First-principles data

Crystal	Symmetry	Method	Result
InGaSe₂	P6̄m2	DFT-LDA	unit cell volume 203.6 Å³; number of formula units Z 2
Ca₄CdO₅	I4/m	r2SCAN meta-GGA	unit cell volume 271.8 Å³; number of atoms in the cell 20
Sc₂AlN₃	P3̄m1	PET-MAD-S 1.6 (machine-learned potential)	unit cell volume (Z = 2) 123.1 Å³; volume per atom 10.26 Å³
Rb2BaThSe4	P2/m	r2SCAN meta-GGA	unit cell volume (8 atoms) 287.3 Å³
europium monosilicide	Cmcm	r2SCAN meta-GGA	unit cell volume (Z = 4) 199.6 Å³; volume per atom 24.95 Å³
Rb₄AlGa₃O₈	P4̄m2	DFT (PBEsol)	unit cell volume (16 atoms) 282.9 Å³
ScGeSe₂I	I4̄m2	RPBE+SOC	unit cell volume 323.6 Å³; number of formula units Z 2
Na₂TiTeO₆	R3̄	DFT (PBEsol)	unit cell volume (hexagonal axes, 30 atoms) 331.5 Å³
HfZr3O8	C2/m	DFT (PBEsol)	unit cell volume (24 atoms) 303.2 Å³; volume per atom 12.63 Å³
CrB-type LuGa	-	r2SCAN meta-GGA	unit cell volume 177.0 Å³; number of formula units Z 4; volume per atom 22.13 Å³
B₂NAs	P6̄m2	r2SCAN+rVV10	unit cell volume 53.91 Å³; number of atoms in the cell 4
YPt₅Al₂	I4/mmm	r2SCAN meta-GGA	unit cell volume 252.6 Å³; number of formula units Z 2
TiMg	P4/nmm	r2SCAN+D3(BJ)-ATM	unit cell volume (4 atoms) 76.43 Å³
HfGeSi₂O₈	Immm	HSE06 hybrid DFT	unit cell volume (24 atoms) 223.2 Å³; volume per atom 9.302 Å³
MgF₂·5H₂O	P1̄	r2SCAN+D3	unit cell volume (Z = 2) 280.4 Å³
MgCdI₄	R3̄m	HSE06+D3	unit cell volume (hexagonal axes, 18 atoms) 598.3 Å³
Y₃ZrSb₅	P6₃/mcm	r2SCAN meta-GGA	unit cell volume 471.4 Å³; number of formula units Z 2; volume per atom 26.19 Å³
La₃Pd₃Cu₂	P6̄2m	r2SCAN meta-GGA	unit cell volume 176.3 Å³; number of atoms in the cell 8
W4Pd5Pt3	C2	PET-OMat-S (machine-learned potential)	unit cell volume 366.6 Å³; number of atoms in the cell 24
YSeS	Cm	r2SCAN meta-GGA	unit cell volume (12 atoms) 297.6 Å³
HfMnIr	Imma	PET-OMat-S (machine-learned potential)	unit cell volume (Z = 4) 189.2 Å³
LaZrNO₂	Pmma	SevenNet-l3i5 (machine-learned potential)	unit cell volume 148.1 Å³; number of atoms in the cell 10; volume per atom 14.81 Å³
Ti2CN	I41/amd	r2SCAN meta-GGA	unit cell volume (Z = 4) 156.6 Å³
BaAuBiSe₃	P2₁/m	PET-MAD-S 1.6 (machine-learned potential)	unit cell volume (12 atoms) 355.5 Å³
Cu3AsTe4	Fmm2	DFT (PBEsol)	unit cell volume (Z = 4) 829.1 Å³
Ba₄PtO₆	R3̄c	DFT (PBE)	unit cell volume (hexagonal axes) 1190 Å³; number of atoms in the cell 66; volume per atom 18.03 Å³
Ga₂SeS	R3m	PBE+D3(BJ)	unit cell volume (hexagonal axes) 274.2 Å³; number of atoms in the cell 12
Ca2MgSe3	P-3m1	PBEsol+D3(BJ)	unit cell volume 137.4 Å³; number of formula units Z 1
DyPdAl	P-62m	r2SCAN meta-GGA	unit cell volume 177.0 Å³; number of formula units Z 3; volume per atom 19.67 Å³
MgHg₂Se₂S	P1	r2SCAN meta-GGA	unit cell volume (Z = 2) 325.9 Å³
Sc₆Sn₂N	P3̄m1	DFT (PBEsol)	unit cell volume 175.3 Å³; number of formula units Z 1
gallium(III) arsenide	-	RPBE+D3	unit cell volume (Z = 4) 189.0 Å³